Calculated properties

| crystal | space group | case | experiment | theory | remark | result |
|---|---|---|---|---|---|---|
| Y3PdAg2 | P-3m1 | - | - | r²SCAN+SOC | - | average DOS within approximately ±0.2 eV of the Fermi level 0.627 states/eV per atom |
| Ru3Pt | Imm2 | on the lattice of Ru3Ni | - | HSE06 hybrid DFT | - | average DOS within approximately ±0.2 eV of the Fermi level 0.707 states/eV per atom; Fermi velocity averaged over the Fermi surface 5.468 10⁵ m/s |
| C38-type manganese aluminum germanide | - | - | ordered moment = 1.7 μB (Cu2Sb type, for Mn, M(I) site) | r2SCAN meta-GGA | - | average DOS within approximately ±0.2 eV of the Fermi level 0.329 states/eV per atom; spin polarisation near the Fermi level 46.16 %; max. atomic spin moment m_s 2.588 μB |
| Zn6Zr5Y | Immm | (001) face, film thickness 21.2 Å | - | HSE06 hybrid DFT | - | average DOS within approximately ±0.2 eV of the Fermi level 0.473 states/eV per atom |
| CuCo2Zr2 | Immm | - | - | vdW-DF3-opt1 | - | average DOS within approximately ±0.2 eV of the Fermi level 0.923 states/eV per atom |
| SnPd3 | Fm-3m | - | - | r2SCAN meta-GGA | - | average DOS within approximately ±0.2 eV of the Fermi level 0.401 states/eV per atom; Fermi velocity averaged over the Fermi surface 8.818 10⁵ m/s |
| Ag3In | I4/mmm | -0.8% uniaxial strain along [001] | - | GGA-PBEsol | - | average DOS within approximately ±0.2 eV of the Fermi level 0.284 states/eV per atom; Fermi velocity averaged over the Fermi surface 12.98 10⁵ m/s; strain energy E_s 0.055 meV/atom; σ_uniaxial (tensile > 0) -0.292 GPa |
| Ti2PdNiSi4 | Pm | - | - | GGA-PBEsol | - | average DOS within approximately ±0.2 eV of the Fermi level 0.587 states/eV per atom |
| 1T-titanium ditelluride | - | sheared by +3% between the [1-100] and [11-20] axes | - | LDA+SOC | - | average DOS within approximately ±0.2 eV of the Fermi level 0.531 states/eV per atom; Fermi velocity averaged over the Fermi surface 3.785 10⁵ m/s |
| Al3Cu2IrSc3 | P-62m | - | - | AM05 | - | average DOS within approximately ±0.2 eV of the Fermi level 0.939 states/eV per atom |
| Zn3Ag2Sc | P6/mmm | constrained to the ScPd2Zn3 lattice | - | vdW-DF-C09 | - | average DOS within approximately ±0.2 eV of the Fermi level 0.436 states/eV per atom |
| Ti2HfN | Cmmm | (100) face, film thickness 11.4 Å | - | mBEEF | - | average DOS within approximately ±0.2 eV of the Fermi level 0.682 states/eV per atom |
| ZnMgSc6O2 | Fm-3m | under biaxial strain of -0.8% in the (110) plane | - | HSEsol | - | average DOS within approximately ±0.2 eV of the Fermi level 0.388 states/eV per atom; strain energy E_s 1.632 meV/atom; half-trace of the in-plane stress tensor (compression negative) -2.005 GPa |
| BiIn2 | Fm-3m | - | - | GGA-PBEsol | - | average DOS within approximately ±0.2 eV of the Fermi level 0.714 states/eV per atom |
| ScGe3 | Cmcm | - | - | GGA-PBEsol | - | average DOS within approximately ±0.2 eV of the Fermi level 0.348 states/eV per atom; shear modulus (VRH average) 60.40 GPa; modulus of elasticity (Hill average) 147.6 GPa; Poisson's ratio (Hill) 0.222; polycrystalline longitudinal sound velocity 5.275 km/s; aggregate shear-wave velocity V_S 3.153 km/s |
| CoZrC | P-62m | (10-10) face, film thickness 10.3 Å | - | r²SCAN+rVV10 | - | average DOS within approximately ±0.2 eV of the Fermi level 0.210 states/eV per atom; spin polarisation near the Fermi level 2.72 %; max. atomic spin moment m_s 1.582 μB |
| Co2Y4Mg3 | P2/m | -1.5% [100] uniaxial strain | - | HSE06 hybrid DFT | - | average DOS within approximately ±0.2 eV of the Fermi level 0.561 states/eV per atom |
| Sn2NiSrSi | I4mm | - | - | HSE12s | - | average DOS within approximately ±0.2 eV of the Fermi level 0.253 states/eV per atom |
| Rh3V2 | Immm | (010) face, film thickness 7.1 Å | - | optB88-vdW | - | average DOS within approximately ±0.2 eV of the Fermi level 1.229 states/eV per atom |
| RuMn2Si | Pmmm | - | - | GGA-PBEsol | doubtful | average DOS within approximately ±0.2 eV of the Fermi level 0.596 states/eV per atom; Fermi velocity averaged over the Fermi surface 2.393 10⁵ m/s; spin polarisation near the Fermi level 88.51 %; shear modulus (VRH average) 134.9 GPa; modulus of elasticity (Hill average) 340.8 GPa; max. atomic spin moment m_s 2.725 μB |
| GaZn3Y4 | R-3m | +3.6% [1-100] uniaxial strain, lateral dimensions fixed | - | r2SCAN meta-GGA | - | average DOS within approximately ±0.2 eV of the Fermi level 0.760 states/eV per atom; strain energy E_s 10.38 meV/atom; σ_uniaxial (tensile > 0) 4.113 GPa |
| Zn3WTi4 | P4/mmm | - | - | TPSS | - | average DOS within approximately ±0.2 eV of the Fermi level 0.723 states/eV per atom |
| Ba2Rh2Zn | Immm | - | - | HSE06 hybrid DFT | - | average DOS within approximately ±0.2 eV of the Fermi level 0.326 states/eV per atom |
| NiPd3Mn2 | C2/m | -0.8% [010] uniaxial strain | - | AM05 | - | average DOS within approximately ±0.2 eV of the Fermi level 0.688 states/eV per atom; spin polarisation near the Fermi level -31.15 %; max. atomic spin moment m_s 3.936 μB |
| Nb2Mo5 | I4/mmm | - | - | GGA-PBEsol | - | average DOS within approximately ±0.2 eV of the Fermi level 0.535 states/eV per atom; shear modulus (VRH average) 109.8 GPa; modulus of elasticity (Hill average) 287.7 GPa; c11 452.5 GPa; c12 154.0 GPa; c13 153.1 GPa |
| AlTa2 | I4/mcm | - | - | r2SCAN meta-GGA | - | average DOS within approximately ±0.2 eV of the Fermi level 0.540 states/eV per atom |
| zeta′-SnAu5 | - | under biaxial strain of -3% in the (11-20) plane | - | OFR2 | - | average DOS within approximately ±0.2 eV of the Fermi level 0.304 states/eV per atom |
| VTaSi2As2 | P4mm | under biaxial strain of +3.6% in the (110) plane | - | N12-SX | - | average DOS within approximately ±0.2 eV of the Fermi level 0.139 states/eV per atom |
| WNi4Al3 | I4/mmm | - | - | GGA-PBEsol | - | average DOS within approximately ±0.2 eV of the Fermi level 0.525 states/eV per atom; shear modulus (VRH average) 59.28 GPa; modulus of elasticity (Hill average) 160.9 GPa; c11 332.4 GPa; c12 62.05 GPa; c13 161.4 GPa |
| NiNbTi | Ima2 | - | - | HSE06 hybrid DFT | - | average DOS within approximately ±0.2 eV of the Fermi level 0.765 states/eV per atom |
| GaAgSc | P-6m2 | +1.5% [1-100] uniaxial strain | - | mBEEF | - | average DOS within approximately ±0.2 eV of the Fermi level 0.673 states/eV per atom; Fermi velocity averaged over the Fermi surface 4.536 10⁵ m/s; strain energy E_s 2.638 meV/atom; σ_uniaxial (tensile > 0) 2.510 GPa |
| AlVIr2 | Fm-3m | constrained to the Mn2VAl lattice | - | GGA-PBEsol | - | average DOS within approximately ±0.2 eV of the Fermi level 1.028 states/eV per atom; Fermi velocity averaged over the Fermi surface 2.246 10⁵ m/s; spin polarisation near the Fermi level 50.99 %; max. atomic spin moment m_s 1.004 μB |